Calculated properties

When C4H6N2S2Sn (Pmmn, no. 59) (P = 1 GPa) is calculated with r²SCAN+rVV10+SOC (remark: doubtful), the reciprocal of the direction-averaged inverse hole effective mass is 3.482 mₑ.
We ran PBEsol on K2TeS2 (Cmc21, no. 36) and found that its reciprocal of the direction-averaged inverse hole effective mass is 0.488 mₑ, its Hill-averaged shear modulus G_H is 12.50 GPa, its modulus of elasticity (Hill average) is 31.46 GPa, its polycrystalline Poisson's ratio ν (Hill average) is 0.259 and its polycrystalline longitudinal sound velocity is 3.457 km/s.
We ran PBEsol on Mg6TiO8 (Fm-3m) and found that its reciprocal of the direction-averaged inverse hole effective mass is 1.991 mₑ, its Hill-averaged shear modulus G_H is 101.8 GPa, its modulus of elasticity (Hill average) is 246.0 GPa, its single-crystal elastic constant C11 is 248.5 GPa and its single-crystal elastic constant C12 is 86.44 GPa.
When GaMgTlCl6 (P312, no. 149) is calculated with LDA, the reciprocal of the direction-averaged inverse hole effective mass is 0.627 mₑ.
We ran r²SCAN+D3(BJ) on Zr2HfS3Se3 (R3, no. 146) (uniaxial ε_[11-20] = -1.5%, ε_⊥ = 0) and found that its reciprocal of the direction-averaged inverse hole effective mass is 0.318 mₑ, its ΔE vs. the undeformed cell is 2.398 meV/atom and its stress along the uniaxial loading direction (positive for tension) is -2.060 GPa.
We ran r2SCAN on Ga2Ge2O7 (C2/m, no. 12) and found that its reciprocal of the direction-averaged inverse hole effective mass is 1.853 mₑ.
We ran PBEsol on AuLaO2 (Pnnm, no. 58) ((010)-plane biaxial strain: +1.5%) (remark: doubtful) and found that its reciprocal of the direction-averaged inverse hole effective mass is 0.996 mₑ.
We ran r²SCAN+D3(BJ)-ATM on BaHfSb2O8 (C2/m) (remark: doubtful) and found that its reciprocal of the direction-averaged inverse hole effective mass is 3.473 mₑ.